Simulation summary

## half-Heusler LiAlSi
HSE06 with spin–orbit coupling results
intrinsic carrier concentration at 300 K: 1.6e+15 cm⁻³
intrinsic carrier concentration at 600 K: 5e+17 cm⁻³
intrinsic carrier concentration at 900 K: 4.4e+18 cm⁻³

## Cu2ZnSnTe3Se [Cm]
HSE06 with spin–orbit coupling results
intrinsic carrier concentration at 300 K: 2.2e+16 cm⁻³
intrinsic carrier concentration at 600 K: 1e+18 cm⁻³
intrinsic carrier concentration at 900 K: 5.2e+18 cm⁻³

## tetragonal palladium(II) oxide
r2SCAN with spin–orbit coupling results
remark: The undoped crystal's own electrons and holes change the coefficient by 10 μV/K or more up to 10²¹ per cm³ at 300 K, up to 10²¹ at 600 K and up to 10²¹ at 900 K, and the second set's often at heavier doping and lower temperature too. Those values hang on the overlap, and on giving electrons and holes the same relaxation time. r2SCAN can close a real gap
intrinsic carrier concentration at 300 K: 3.7e+20 cm⁻³
intrinsic carrier concentration at 600 K: 6.1e+20 cm⁻³
intrinsic carrier concentration at 900 K: 8.9e+20 cm⁻³

## silver metagermanate [P2_12_12_1]
HSE06 with spin–orbit coupling results
intrinsic carrier concentration at 900 K: 4.2e+16 cm⁻³

## LuRh3C [Pm-3m]
HSE06 with spin–orbit coupling results
intrinsic carrier concentration at 300 K: 3.1e+20 cm⁻³
intrinsic carrier concentration at 600 K: 3.3e+20 cm⁻³
intrinsic carrier concentration at 900 K: 3.9e+20 cm⁻³

## hexagonal dysprosium trihydride
HSE06 results
intrinsic carrier concentration at 300 K: 7.4e+16 cm⁻³
intrinsic carrier concentration at 600 K: 1.8e+18 cm⁻³
intrinsic carrier concentration at 900 K: 6.5e+18 cm⁻³

## LaAg5F8 [I-4m2]
r2SCAN with spin–orbit coupling results
remark: The undoped crystal's own electrons and holes change the coefficient by 10 μV/K or more up to 10¹⁹ per cm³ at 900 K, and the second set's often at heavier doping and lower temperature too. Those values hang on the gap, and on giving electrons and holes the same relaxation time. r2SCAN usually makes a gap too narrow. HSE06 gives these bands a gap of 2.62 eV; The holes are so heavy that they may hop rather than move in bands, which the calculation assumes
intrinsic carrier concentration at 900 K: 1.7e+17 cm⁻³

## Cu2HgSiSe4 [I-42m]
r2SCAN with spin–orbit coupling results
remark: The undoped crystal's own electrons and holes change the coefficient by 10 μV/K or more up to 10¹⁸ per cm³ at 300 K, up to 10¹⁹ at 600 K and up to 10²⁰ at 900 K, and the second set's often at heavier doping and lower temperature too. Those values, of which some even have their sign reversed, hang on the gap, and on giving electrons and holes the same relaxation time. r2SCAN usually makes a gap too narrow. HSE06 gives these bands a gap of 0.88 eV
intrinsic carrier concentration at 300 K: 7.2e+16 cm⁻³
intrinsic carrier concentration at 600 K: 1.8e+18 cm⁻³
intrinsic carrier concentration at 900 K: 8.5e+18 cm⁻³